DFT results

When KMo₄O₆ in No. 127 is calculated with r2SCAN meta-GGA, the cell volume V is 267.3 Å³, the number of atoms in the cell is 22 and the volume per atom is 12.15 Å³.
When Rh10NiPt in I4/mmm is calculated with SevenNet-l3i5 (machine-learned potential), the cell volume V (24 atoms) is 339.2 Å³.
When Sc4Pd2PtAu in R-3m is calculated with r2SCAN meta-GGA, the cell volume V (hexagonal axes) is 436.8 Å³ and the number of formula units Z is 3.
We ran DFT (PBEsol) on CNTa₂Ti₂ in No. 164 and found that its cell volume V (Z = 1) is 77.24 Å³.
When lutetium orthotantalate in No. 141 is calculated with PET-OMAD-S (machine-learned potential), the cell volume V is 340.9 Å³ and the number of atoms in the cell is 24.
We ran r2SCAN meta-GGA on EuRu4Sb12 in Im-3 and found that its cell volume V (34 atoms) is 815.0 Å³ and its volume per atom is 23.97 Å³.
We ran MACE-MPA-0 (machine-learned potential) on Ca₂O₆TaTi in No. 87 and found that its cell volume V is 243.4 Å³ and its number of formula units Z is 2.
We ran PET-MAD-S 1.6 (machine-learned potential) on Al₃AsPSb in No. 8 and found that its cell volume V (Z = 2) is 288.8 Å³.
We ran WC on AuLaOS in No. 67 and found that its cell volume V (16 atoms) is 302.1 Å³ and its volume per atom is 18.88 Å³.
We ran BEEF-vdW on Zr2SSeTe2 in Pm and found that its cell volume V is 178.3 Å³ and its number of atoms in the cell is 6.
We ran r2SCAN+rVV10 on C₆Co₂NP₅Sr₆ in No. 6 and found that its cell volume V (20 atoms) is 424.8 Å³.
We ran SevenNet-0 (machine-learned potential) on ordered Zr₀.₅Ti₀.₅GeO₄ in No. 82 and found that its cell volume V (24 atoms) is 247.8 Å³.